Within r²SCAN+rVV10, MgCu2(110) deposited on AlGaAs2(100) [zincblende (110)] is found to have a smallest cross-interface atomic separation of 2.35 angstrom and an interface dipole potential step ΔV of -0.43 eV.

Within r2SCAN, LaTa2Ni9 intermetallic [R-3m, No. 166] is found to have a DOS at the Fermi level of 0.68 per eV per atom.

Within r²SCAN+D3(BJ), H (hydrogen) [Pa-3, No. 205] (remark: doubtful: two programs disagree under rVV10) is found to have an average volume per atom of 12.2 Å³ per atom.

Ba6Cm2Mo3O18 [R-3, No. 148] was studied in r²SCAN+U (remark: the magnetic order is undecided), where its site magnetic moment (max.) equals 6.19 μB, its μ_0M equals 0.37 T and its energy change from FM to the most stable non-FM ordering equals 0.0 meV per magnetic atom.

the rubidium antimonide RbSb2 [C2/m, No. 12] was studied in r²SCAN+rVV10 (remark: without LO-TO splitting), where its highest Γ-point phonon frequency equals 185 1/cm.

Within r2SCAN, eta6-Cu5Sn4 [C2] is found to have a bulk modulus B_0 of 95 GPa.

Within HSE06, BaGa3In intermetallic [Fmm2, No. 42] is found to have a DOS near E_F (about ±0.4 eV) of 0.248 states/eV per atom.

C12H12CdI2N2 [C2/c] was studied in r²SCAN+rVV10, where its average Bader charge of N equals -1.34 e, its average Bader charge of H equals 0.06 e, its average Bader charge of Cd equals 1.03 e, its average Bader charge of C equals 0.17 e and its average Bader charge of I equals -0.55 e.

the potassium aluminum boride KAlB14 [Imma, No. 74] was studied in r2SCAN, where its energy above the convex hull equals 0.0 meV/atom, its cohesive energy (E_coh) equals 5.81 eV atom⁻¹ and its mass per unit volume equals 2.78 g cm⁻³.

Ni2Pt [P1] was studied in r2SCAN, where its magnitude of the Pt spin magnetic moment with spin-orbit coupling equals 0.30 μB and its total spin moment (SOC included) equals 1.92 μB per formula unit.

Within r2SCAN, the barium strontium hafnium oxide BaSrHfO4 [I4mm, No. 107] is found to have an average Bader charge of Ba of 1.53 e, an average Bader charge of Sr of 1.61 e, an average Bader charge of Hf of 2.65 e and an average Bader charge of O of -1.45 e.

Vanadium replacing Zn in cadmium zinc selenide CdZnSe2 [Cm, No. 8] (site 2a at 0.49 0 0.48) was studied in r²SCAN+rVV10 with HSE06 band edges, where its full width at half maximum of the emission band at 300 K for hole capture at charge 0 equals 0.34 eV.

Within HSE06 with spin–orbit coupling, free carriers (electrons) in Ag2SnTeS2 [Imm2, No. 44] is found to have a peak thermoelectric power factor per relaxation time at 300 K for a thermopower magnitude of 100 μV/K or more of 1.4 ×10¹⁰ W/(m K² s) and a peak thermoelectric power factor per relaxation time at 600 K for a thermopower magnitude of 100 μV/K or more of 4.5 ×10¹⁰ W/(m K² s).

the potassium neptunium tin oxide K2NpSnO6 [Fm-3m, No. 225] was studied in r²SCAN+U, where its calculated direct band gap equals 2.35 eV and its calculated band gap including spin-orbit coupling equals 2.03 eV.

Within r²SCAN with HSE06 band edges, O replacing Sb (O(Sb)) in hafnium zirconium platinum antimonide Hf2ZrPt4Sb4 [I-42m, No. 121] (site 4c at 0 0.5 0, in the growth that favours it most) (remark: further charges may be stable) is found to have a defect formation energy of the +1 charge state for E_F at the valence band edge of 5.41 eV, a defect formation energy of the 0 charge state for E_F at the valence band edge of 5.38 eV, a defect formation energy of the -1 charge state for E_F at the valence band edge of 6.06 eV and a defect formation energy of the -2 charge state for E_F at the valence band edge of 7.17 eV.

Within r²SCAN+rVV10, the gold tantalum telluride Au3TaTe4 [P-43m, No. 215] is found to have an electron DOS effective mass of 6.6 m₀, a conduction band effective density of states N_c at 300 K of 4.2e+20 per cm³, an energy separation to the next conduction band of 0.13 eV, a m_h of 0.46 m₀, a valence-band density-of-states effective mass of 0.92 m₀ and an effective valence band density of states (300 K) of 2.2e+19 per cm³.

Within r2SCAN, Hf4SeS [Amm2] is found to have a DOS near E_F (about ±0.4 eV) of 0.423 states/eV per atom.

CsNaPuF6 [P-31c] was studied in r²SCAN+U, where its V_zz at the Cs nucleus equals -4.03 ×10²¹ V/m², its Cs-site field-gradient asymmetry parameter equals 0.50, its modulus of the cesium nuclear quadrupole coupling e²Qq/h equals 0.334 MHz, its highest zero-field quadrupole resonance frequency of the Cs nuclei equals 0.070 MHz, its V_zz at the Na nucleus equals -0.28 ×10²¹ V/m² and its Na-site field-gradient asymmetry parameter equals 0.89.

Within r²SCAN+U, Fe6OF11 [P1] is found to have a pressure coefficient of the band gap dE_g/dP of -9.0 meV/GPa, a calculated band-gap deformation potential dE_g/d ln V of 1.02 eV, a slope of ln(magnetic moment) vs. ln(volume) of 0.08 and a bulk modulus B of 113 GPa.

a-Co55B23Cr22 was studied in r2SCAN (remark: a learned potential made the glass), where its harmonic phonon specific heat at 100 K equals 0.225 J/(g K), its harmonic phonon specific heat at 150 K equals 0.327 J/(g K), its harmonic phonon specific heat at 200 K equals 0.390 J/(g K), its harmonic phonon specific heat at 250 K equals 0.430 J/(g K), its harmonic phonon specific heat at 300 K equals 0.457 J/(g K) and its harmonic phonon specific heat at 400 K equals 0.488 J/(g K).

Within r2SCAN, La8RuZn2 [C2/m] is found to have a Drude plasma frequency of 2.43 eV, a Fermi-surface rms average of v_F of 2.48 ×10⁵ m/s, a resistivity–mean free path product (ρλ) of 22.5 ×10⁻¹⁶ Ω m², a lowest plasma frequency ω_p of 2.30 eV, a Drude plasma energy (maximum over directions) of 2.57 eV and a ρ_0λ along the best axis of 20.9 ×10⁻¹⁶ Ω m².

Y2O2Te (yttrium oxytelluride) [P6_3/mmc, No. 194] was studied in r2SCAN, where its electron DOS effective mass equals 1.1 m₀, its conduction band effective density of states N_c at 300 K equals 2.7e+19 per cm³, its energy separation to the next conduction band equals 0.35 eV, its m_h equals 0.61 m₀, its valence-band density-of-states effective mass equals 1.2 m₀ and its effective valence band density of states (300 K) equals 3.5e+19 per cm³.

Within rMS-RPBEl, a (100)-oriented surface of cesium sodium platinum arsenide CsNaPtAs2 [Cmcm, No. 63] (13.6 Å film) is found to have a surface EA of 1.80 eV.

Zr2Sn3 [C2/m] was studied in r2SCAN, where its mean interband ε″ (800–2500 nm) equals 38.

Within r2SCAN, Au2SnBi intermetallic [Pm, No. 6] is found to have a V_zz at the Sn nucleus of -4.03 ×10²¹ V/m², a Sn-site field-gradient asymmetry parameter of 0.91, a V_zz at the Bi nucleus of -2.82 ×10²¹ V/m², a modulus of the bismuth nuclear quadrupole coupling e²Qq/h of 28.8 MHz and a highest zero-field quadrupole resonance frequency of the Bi nuclei of 4.72 MHz.

Within G0W0+BSE, the indium tantalum fluoride InTaF6 [R-3m, No. 166] is found to have a binding energy of the lowest Q = 0 exciton of 1.177 eV, an energy of the lowest optically active exciton of 6.627 eV and a refractive index n at 589 nm with electron-hole interaction of 1.646.

Within r2SCAN, CsNdP4O12 (cesium neodymium tetraphosphate) [P2_1, No. 4] is found to have a powder SHG coefficient of 0.20 pm/V, a maximum second-order NLO coefficient d for co-polarized fundamental and SH waves of 0.46 pm/V and a Miller's delta of 0.067 pm/V.

Within LDA, InGaS2 [R3m] is found to have a calculated E_gap of 0.88 eV.

Within HSE06, FeNbO4 (iron(III) niobate) [C2/m, No. 12] is found to have a phonon mean free path at 50% cumulative lattice thermal conductivity at 300 K (BTE, HSE06) of 46.0 nm, a HSE06-BTE ratio of four-phonon to total scattering for heat-conducting modes at T = 300 K of 6.3 % and a κ_L/κ_L,bulk for a grain size of 50 nm (HSE06, 300 K) of 53.3 %.

A freestanding sheet of indium gallium telluride InGaTe2 [P3m1, No. 156] (1 layer) was studied in PBEsol+D3, where its calculated E_gap equals 1.31 eV.

Within r2SCAN, Ni3B (trinickel boride) [I-4, No. 82] is found to have a formation enthalpy of -0.20 eV atom⁻¹. When Ni3B (orthorhombic, Pnma) is measured, the formation enthalpy is -88.9 kJ/mol (298 K).

Ti2Ir3Al intermetallic [Cmmm, No. 65] was studied in r2SCAN, where its color coordinate L* equals 74, its color coordinate a* equals 0.00, its CIELAB b* equals -3 and its CIELAB chroma equals 3.